Compound; Symmetry; System; Method; Remark; Result
SrAlSiH; P3m1; -1.5% (0001) biaxial strain; DFT-PBE; -; "strain-induced change in total energy 4.703 meV per atom; ⟨σ_∥⟩ (tension positive) -2.675 GPa"
Si clathrate VIII; -; uniaxial [001] strain of +3.6%; Stillinger-Weber (force field); -; "strain-induced change in total energy 9.241 meV per atom; uniaxial tensile stress (negative in compression) 3.583 GPa"
wurtzite InN; -; uniaxial [11-20] strain of +2.4%; PBE+SOC; -; "strain-induced change in total energy 4.029 meV per atom; uniaxial tensile stress (negative in compression) 3.423 GPa"
fluorite-type LaH2; Fm-3m; +1% (001) biaxial strain; PET-MAD-S 1.6 (machine-learned potential); -; "strain-induced change in total energy 0.805 meV per atom; ⟨σ_∥⟩ (tension positive) 0.891 GPa"
ordered Si0.5Sn0.5; P-6m2; -2.4% (0001) biaxial strain; PBE+D3(BJ); -; "strain-induced change in total energy 14.88 meV per atom; ⟨σ_∥⟩ (tension positive) -3.798 GPa"
antifluorite Na2O; -; uniaxial [001] strain of -1%; optB88-vdW; -; "strain-induced change in total energy 0.499 meV per atom; uniaxial tensile stress (negative in compression) -1.028 GPa"
rock-salt MgS; Fm-3m; [110], [001] shear strain component = +1.5%; DFT-PBE; -; "strain-induced change in total energy 0.681 meV per atom; shearing stress (τ) 0.813 GPa"
coesite (SiO2); C2/c; +2.25% biaxial strain in the (001) plane, other dimensions held; DFT (r2SCAN); doubtful; strain-induced change in total energy 8.372 meV per atom
graphite (C); P63/mmc; +1% biaxial strain in the (0001) plane; DFT (LDA); -; "strain-induced change in total energy 6.832 meV per atom; ⟨σ_∥⟩ (tension positive) 12.33 GPa"
SnSi2CGe2; P3m1; +2% (0001) biaxial strain; PET-MAD-S 1.6+D3(BJ) (machine-learned potential); -; "strain-induced change in total energy 9.497 meV per atom; ⟨σ_∥⟩ (tension positive) 3.829 GPa"
Ba2ScTaO6; Amm2; +0.5% uniaxial strain along [010]; DFT-PBE; -; "strain-induced change in total energy 0.187 meV per atom; uniaxial tensile stress (negative in compression) 1.015 GPa"
In; I4/mmm; +2.4% strain along [100], no Poisson relaxation; PBE+D3; doubtful; strain-induced change in total energy 1.731 meV per atom
α-LiAlO2; R-3m; [0001], [1-100] shear strain component = +3.38%; rigid-ion Morse (force field); -; "strain-induced change in total energy 2.273 meV per atom; shearing stress (τ) 2.767 GPa"
NaCl-type SrSe; -; [001], [110] shear strain component = +4.5%; DFT (LDA); -; "strain-induced change in total energy 4.017 meV per atom; shearing stress (τ) 0.992 GPa"
GeCSi10; Cm; +1.12% shear strain between [010] and [001]; PET-MAD-S 1.6 (machine-learned potential); -; "strain-induced change in total energy 0.334 meV per atom; shearing stress (τ) 0.502 GPa"
zinc-blende ZnO; -; uniaxial [001] strain of -2%; Tersoff (force field); -; "strain-induced change in total energy 1.198 meV per atom; uniaxial tensile stress (negative in compression) -1.415 GPa"